Simulation summary

Crystal  Symmetry  Functional  Result
Co3RhIr2  P3m1  GGA-PBEsol  cell volume 74.64 Å³; number of atoms in the cell 6
PdRu4Si5  P4/mmm  GGA-PBEsol  cell volume 126.0 Å³; number of atoms in the cell 10
B4O5S  C2  GGA-PBE  cell volume (Z = 4) 1220 Å³; volume per atom 30.50 Å³
CdSrSbF  P4/nmm  GGA-PBEsol  cell volume 183.1 Å³; number of atoms in the cell 8